DFT results

At the PET-OMat-S+D3(BJ) (machine-learned potential) level, GaIn₂YO₆ (space group R3) shows a unit cell volume (hexagonal axes, Z = 3) of 374.3 Å³ and a volume per atom of 12.48 Å³. According to r²SCAN, V11Rh5 (space group P-4m2) has a unit cell volume of 214.4 Å³ and a number of atoms in the cell of 16. According to MACE-MPA-0 (machine-learned potential), Al₃BiLa₂O₉ (space group P3̄m1) has a conventional cell volume (15 atoms) of 166.5 Å³. At the PBE+D3(BJ) level, TiHfS₂Se₂ (space group P2/m) shows a unit cell volume of 126.9 Å³ and a number of formula units Z of 1. According to r²SCAN, Ru₆Dy₄La₄Ba (space group P4/mmm) has a unit cell volume (15 atoms) of 415.1 Å³. At the r2SCAN+rVV10 level, GaInPdTe₄ (space group I4̄) shows a conventional cell volume (14 atoms) of 429.5 Å³ and a volume per atom of 30.68 Å³. At the r²SCAN level, TaNbNi (space group Ima2) shows a cell volume V of 186.2 Å³ and a number of formula units Z of 4. According to r2SCAN+U, AlMnLa₂O₆ (space group P4/mmm) has a conventional cell volume of 114.1 Å³, a number of formula units Z of 1 and a volume per atom of 11.41 Å³. According to PBEsol, AlCu₆Mg (space group Amm2) has a cell volume V of 198.1 Å³ and a number of atoms in the cell of 16. According to r2SCAN+rVV10, ScLa₃O (space group Pm3̄m) has a unit cell volume of 132.8 Å³ and a number of atoms in the cell of 5. According to r²SCAN, Pd₃La₃Se₄ (space group I4̄3d) has a unit cell volume of 910.0 Å³ and a number of formula units Z of 4. According to r²SCAN, ScMnCo2Si2 (space group P21/m) has a unit cell volume (12 atoms) of 158.9 Å³. According to r²SCAN, Zn₂Ir (space group Cmcm) has a cell volume V of 163.6 Å³ and a number of formula units Z of 4. At the PET-OMat-S (machine-learned potential) level, Pt₃RuCa₂ (space group R3̄m) shows a conventional cell volume (hexagonal axes) of 336.8 Å³ and a number of formula units Z of 3. According to r²SCAN, Cr₂NdAsO (space group I4₁/amd) has a unit-cell volume (Z = 8) of 691.6 Å³. According to HSE12, Al₂Ga₃N₄P (space group R3m) has a volume of the unit cell (hexagonal axes, Z = 3) of 372.3 Å³ and a volume per atom of 12.41 Å³. According to r²SCAN, Hf2Zn3Ga (space group Fmmm) has a unit cell volume (Z = 8) of 793.4 Å³. At the HSE06 level, SnPbGe2 (space group Pmc21) shows a unit cell volume (8 atoms) of 241.4 Å³. At the r²SCAN level, Ag₂Nb (space group P6/mmm) shows a cell volume of 51.41 Å³ and a number of formula units Z of 1. At the PBEsol level, InLaCa₂S₄ (space group P2/m) shows a unit cell volume of 196.2 Å³, a number of formula units Z of 1 and a volume per atom of 24.53 Å³. According to r2SCAN+rVV10, KOsF6 (space group R-3) has a unit cell volume (hexagonal axes) of 334.3 Å³ and a number of formula units Z of 3. According to PBEsol, Ni3Sb (space group Pm-3m) has a volume of the conventional unit cell of 49.88 Å³ and a number of atoms in the cell of 4. According to WC, Al₄B₂N₂As₃P (space group P1) has a cell volume of 178.4 Å³ and a number of atoms in the cell of 12. According to PET-OMAD-S (machine-learned potential), Al₂NiSc (space group Cmcm) has a cell volume V (16 atoms) of 249.7 Å³.